At the r²SCAN level, Mg1 O2 Zn1 [Pmc21] shows a volume of the conventional unit cell of 94.44 Å³ and a number of formula units Z of 2.

According to SevenNet-0 (machine-learned potential), Co6 Pd1 Pt1 Si8 [R3] has a volume of the conventional unit cell (hexagonal axes, 48 atoms) of 568.5 Å³.

At the PBE+U level, Co1 Eu1 Rh8 Si2 [I41/amd] shows a volume of the conventional unit cell of 730.6 Å³ and a number of atoms in the cell of 48.

At the BEEF-vdW level, K1 Lu2 Nb1 O6 [C2/m] shows a volume of the conventional unit cell (40 atoms) of 561.8 Å³ and a volume per atom of 14.05 Å³.

According to PBE0, hcp elemental cadmium has a volume of the conventional unit cell of 43.90 Å³, a number of atoms in the cell of 2 and a volume per atom of 21.95 Å³.

At the PET-OMat-S (machine-learned potential) level, Ag1 Al2 Pd6 [Fmmm] shows a volume of the conventional unit cell (Z = 4) of 547.0 Å³.

According to optB88-vdW, Sn3S3Se2Te [R3] has a volume of the conventional unit cell (hexagonal axes) of 717.8 Å³ and a number of atoms in the cell of 27.

According to r²SCAN, Be5 S1 Te4 [Imm2] has a volume of the conventional unit cell of 418.0 Å³ and a number of formula units Z of 2.

At the MACE-MPA-0 (machine-learned potential) level, B6 Ta1 Ti2 [P6/mmm] shows a volume of the conventional unit cell of 79.51 Å³ and a number of atoms in the cell of 9.

At the MACE-MPA-0 (machine-learned potential) level, Co2 Ni2 Ru3 [Cm] shows a volume of the conventional unit cell (Z = 2) of 173.0 Å³.

At the r2SCAN+rVV10 level, Sn1 Te1 Zr1 [P4/nmm] shows a volume of the conventional unit cell (6 atoms) of 145.5 Å³.

According to PBEsol, Ba1 Ge1 Na2 S1 Se3 [Cmc21] has a volume of the conventional unit cell (Z = 4) of 823.0 Å³ and a volume per atom of 25.72 Å³.

At the GAM level, Ba2 Ca2 Ge1 Se8 Si1 [Pm] shows a volume of the conventional unit cell of 429.6 Å³ and a number of formula units Z of 1.

According to HISS, Hf1 Mg1 Pd2 [Cmmm] has a volume of the conventional unit cell of 140.4 Å³, a number of formula units Z of 2 and a volume per atom of 17.55 Å³.

At the PBEsol level, Ge1 Si3 V1 W1 [P4mm] shows a volume of the conventional unit cell of 80.06 Å³ and a number of formula units Z of 1.

At the r2SCAN+U level, As1 Ni1 O3 [P-1] shows a volume of the conventional unit cell of 238.0 Å³ and a number of formula units Z of 4.

At the SCAN level, Al1 As4 Ga5 P2 [Pmm2] shows a volume of the conventional unit cell of 264.3 Å³ and a number of formula units Z of 1.

According to r²SCAN, Br1 Ga3 Na4 O12 Si3 [P-43n] has a volume of the conventional unit cell (46 atoms) of 729.1 Å³.

At the r²SCAN level, Lu1 N2 Ta1 [P63/mmc] shows a volume of the conventional unit cell of 92.40 Å³ and a number of formula units Z of 2.

At the r²SCAN level, magnesium tetrahydroaluminate [P-3m1] shows a volume of the conventional unit cell (Z = 1) of 137.4 Å³.

According to PBEsol, Mg1 O3 Zn2 [I-4m2] has a volume of the conventional unit cell (12 atoms) of 141.7 Å³ and a volume per atom of 11.81 Å³.

At the PBEsol level, strontium nitride iodide [R-3m] shows a volume of the conventional unit cell (hexagonal axes, 12 atoms) of 312.5 Å³.

At the SevenNet-0 (machine-learned potential) level, Ga7 P5 Sb2 [R3m] shows a volume of the conventional unit cell (hexagonal axes) of 962.5 Å³ and a number of formula units Z of 3.

At the r2SCAN+rVV10 level, MgZnS2 [Pmn21] shows a volume of the conventional unit cell of 167.0 Å³ and a number of atoms in the cell of 8.

At the r²SCAN level, Mg2 P2 Th1 [P-3m1] shows a volume of the conventional unit cell of 106.8 Å³ and a number of formula units Z of 1.

At the r²SCAN level, bismuth orthoniobate [Pnna] shows a volume of the conventional unit cell of 335.9 Å³, a number of formula units Z of 4 and a volume per atom of 13.99 Å³.

According to HISS, Cu1 Ga3 Sc2 [P3m1] has a volume of the conventional unit cell of 103.4 Å³, a number of atoms in the cell of 6 and a volume per atom of 17.23 Å³.

At the r2SCAN+rVV10 level, Mg1 Rb2 Se2 [Ibam] shows a volume of the conventional unit cell (Z = 4) of 662.8 Å³.

At the r2SCAN+rVV10 level, C14H9BrOS [P21] shows a volume of the conventional unit cell (Z = 2) of 542.4 Å³.

According to r2SCANh, Cu1 O24 Sn7 Sr8 [P-1] has a volume of the conventional unit cell (Z = 1) of 516.4 Å³.

At the r²SCAN level, Sb3 Te1 [R-3m] shows a volume of the conventional unit cell (hexagonal axes, 24 atoms) of 727.2 Å³.

According to HSE06, Mg5Hg2S6Se [Imm2] has a volume of the conventional unit cell (Z = 2) of 674.2 Å³.